With r2SCAN meta-GGA, we obtain for Ta2NbRh (Ama2) a distance to the convex hull of 0.0 meV per atom, a crystal binding energy relative to isolated atoms of 7.30 eV atom⁻¹, a density of states at the Fermi energy of 0.42 per eV per atom, a γ_bare of 4.00 mJ/(mol K²), a density of 13.62 g/cm3 and a ΔH_f (incl. SOC) of -0.352 eV atom⁻¹.
Calculations on LaNi3Au2 (P6/mmm, hexagonal) with r2SCAN meta-GGA yield a distance to the convex hull of 112 meV per atom, a crystal binding energy relative to isolated atoms of 4.45 eV atom⁻¹, a density of states at the Fermi energy of 0.72 per eV per atom, a γ_bare of 10.20 mJ/(mol K²), a density of 11.62 g/cm3 and a ΔH_f (incl. SOC) of -0.352 eV atom⁻¹.